compound	symmetry	theory	result
WN	Pm-3m	PET-OMAD-S (machine-learned potential)	lowest optical-branch frequency at the BZ center (negative for an imaginary mode) 130.8 cm-1; directionally averaged linear coefficient of thermal expansion (CTE) at 300 K 3.671 10⁻⁶/K; mode-averaged Grüneisen parameter at T = 300 K 1.435; CP(T = 300 K) 37.46 J/(mol K); absolute entropy at 298.15 K 41.56 J/(mol K)
Ru2Rh	P-6m2, No. 187	PBEsol+DMFT	electronic specific heat coefficient Cel/T 7.530 mJ/(mol K²)
Y4CuIn	P21/m	r²SCAN	E above hull 53 meV atom⁻¹; E_coh 4.08 eV per atom; electronic density of states at the Fermi level N(EF) 0.66 per eV per atom; bare Sommerfeld coefficient 9.36 mJ/(mol K²); ρ 5.47 g/cc
TaPd	P4/mmm, No. 123	PBEsol+DMFT	electronic specific heat coefficient Cel/T 3.558 mJ/(mol K²)
Sr3Ni2Ge3	Cmcm, No. 63	r²SCAN	E above hull 113 meV atom⁻¹; E_coh 3.77 eV per atom; electronic density of states at the Fermi level N(EF) 0.72 per eV per atom; bare Sommerfeld coefficient 13.60 mJ/(mol K²); ρ 5.38 g/cc
Bi3GeS6	Cmc21	r2SCAN+rVV10	E above hull 100 meV atom⁻¹; E_coh 3.35 eV per atom; electronic density of states at the Fermi level N(EF) 0.42 per eV per atom; bare Sommerfeld coefficient 9.8 mJ/(mol K²); ρ 5.92 g/cc; formation energy with SOC -0.277 eV per atom
Sr2CuAg	P21/m	r²SCAN	E above hull 35 meV atom⁻¹; E_coh 2.74 eV per atom; electronic density of states at the Fermi level N(EF) 0.58 per eV per atom; bare Sommerfeld coefficient 5.52 mJ/(mol K²); ρ 4.81 g/cc
Ba2Pd6CuGe	C2/m, No. 12	r²SCAN	E above hull 61 meV atom⁻¹; E_coh 4.15 eV per atom; electronic density of states at the Fermi level N(EF) 0.33 per eV per atom; bare Sommerfeld coefficient 7.7 mJ/(mol K²); ρ 8.16 g/cc